r2SCAN gives Na2BaSiSe4 (I-42m) an E$_{f}$ of -1.36 eV/atom.

HSE06 predicts that F$_{6}$Rb$_{3}$Y (I4/mmm, no. 139) has an E$_{f}$ of -3.35 eV/atom.

LDA predicts that CoCu$_{2}$Ti (P4mm, no. 99) (remark: doubtful: it includes the strain energy of another functional's geometry) has an E$_{f}$ of -0.13 eV/atom.

r2SCAN predicts that Li$_{2}$Tl (Cmcm, no. 63) has an E$_{f}$ of -0.28 eV/atom.